Task: estimate the r2SCAN with HSE06 band edges result for a Li-for-Mg substitution (Li_Mg) in triclinic magnesium disulfate (P1̄) (under growth conditions most conducive to the defect, on the 1a site at (0, 0, 0)) (remark: further charges may be stable).
Answer: formation energy with the Fermi level at midgap -0.99 eV

Q: What does r2SCAN with HSE06 band edges give for an As-for-Sb substitution (As_Sb) in half-Heusler niobium iron antimonide (defect formation energy minimized over growth conditions)?
A: The formation energy with the Fermi level at midgap is 0.52 eV.

Task: estimate the r2SCAN with HSE06 band edges result for the Cu interstitial (Cuᵢ) in orthorhombic tungstia (Pbcn) (defect formation energy minimized over growth conditions) (remark: further charges may be stable).
Answer: formation energy with the Fermi level at midgap -1.48 eV

Task: estimate the r2SCAN with HSE06 band edges result for an Y-on-La antisite (Y_La) in monoclinic LaY₇O₁₂ (C2/c) (defect formation energy minimized over growth conditions) (remark: Its formation energy is below zero at every Fermi level, so either the crystal takes up this defect in bulk, or a competing phase that would limit it isn't listed).
Answer: formation energy with the Fermi level at midgap -0.21 eV

Q: What does r2SCAN+rVV10 with HSE06 band edges give for interstitial Ca in Ba2CaTe3 (P-3m1) (in the growth that favours it most)?
A: The formation energy with the Fermi level at midgap is 0.27 eV.

Q: What does r2SCAN with HSE06 band edges give for F on O's site in ZrSi2O6 (C2/c) (site 8f at 0.14 0.26 0.21, in the growth that favours it most) (remark: further charges may be stable)?
A: The formation energy with the Fermi level at midgap is -0.25 eV.

Q: What does r2SCAN with HSE06 band edges give for interstitial H in MgZrN2 (R-3m) (in the growth that favours it most)?
A: The formation energy with the Fermi level at midgap is 0.61 eV.

Task: estimate the r2SCAN+rVV10 with HSE06 band edges result for a Ca-site vacancy (V_Ca) in orthorhombic SrCa₂Te₃ (Immm) (defect formation energy minimized over growth conditions).
Answer: formation energy with the Fermi level at midgap 0.78 eV

Q: What does r2SCAN with HSE06 band edges give for a F-for-Se substitution (F_Se) in tetragonal Cu₂BeSiSe₄ (I4̄2m) (defect formation energy minimized over growth conditions)?
A: The formation energy with the Fermi level at midgap is 1.67 eV.

Q: What does r2SCAN with HSE06 band edges give for the Bi self-interstitial (Biᵢ) in orthorhombic BIBO (Pca2₁) (defect formation energy minimized over growth conditions)?
A: The formation energy with the Fermi level at midgap is 7.32 eV.

Q: What does r2SCAN with HSE06 band edges give for a Ca-for-Li substitution (Ca_Li) in cubic lithium hexahydridoplatinate(IV) (Fm3̄m) (at the chemical potentials of the host's decomposition phases)?
A: The formation energy with the Fermi level at midgap is -1.05 eV.

Q: What does r2SCAN with HSE06 band edges give for Ba on K's site in KSnO(PO4) (Pna21) (site 4a at 0.13 0.78 0.26, in the growth that favours it most) (remark: further charges may be stable)?
A: The formation energy with the Fermi level at midgap is -0.20 eV.

Q: What does r2SCAN+rVV10 with HSE06 band edges give for a Br-for-Se substitution (Br_Se) in orthorhombic Sc₂TeSe₂ (Immm) (defect formation energy minimized over growth conditions)?
A: The formation energy with the Fermi level at midgap is 0.03 eV.

Q: What does r2SCAN+rVV10 with HSE06 band edges give for Eu on Cd's site in CdCON2H4Cl2 (P-1) (in equilibrium with the phases into which the crystal would decompose)?
A: The formation energy with the Fermi level at midgap is 0.65 eV.

Q: What does r2SCAN with HSE06 band edges give for a La-for-Ca substitution (La_Ca) in orthorhombic CaSc₂S₄ (Pnma) (defect formation energy minimized over growth conditions)?
A: The formation energy with the Fermi level at midgap is -0.76 eV.

Task: estimate the r2SCAN with HSE06 band edges result for a Pr-for-Zn substitution (Pr_Zn) in ordoñezite (zinc antimonate) (defect formation energy minimized over growth conditions) (remark: further charges may be stable).
Answer: formation energy with the Fermi level at midgap 1.15 eV